Computed values

r2SCAN+rVV10 gives monoclinic Cs3Sr2UTe6 (C2/m, #12) a rms displacement at 298 K (U, a) of 0.100 Å, a rms displacement at 298 K (U, b) of 0.098 Å, a rms displacement at 298 K (U, c) of 0.107 Å, a rms displacement at 298 K (Te, a) of 0.124 Å, a rms displacement at 298 K (Te, b) of 0.123 Å and a rms displacement at 298 K (Te, c) of 0.124 Å.

r2SCAN meta-GGA predicts that orthorhombic Cu5AlSi2 (Pbam, #55) has a volume of 12.2 Å³/atom.